Computed values

Crystal; Space group; Theory; Remark; Result
tetragonal ZnGeP2(110)/α-CdP2(110) interface, fit 3; -; r²SCAN+rVV10 with HSE06 band edges; -; "VBM of ZnGeP2 relative to CdP2 0.569 eV; CBM of ZnGeP2 relative to CdP2 0.319 eV"
BaGa12O19; P63mc; r2SCAN; signs depend on the cell's orientation; "r33 1.79 pm/V; r13 0.35 pm/V; r51 -0.03 pm/V"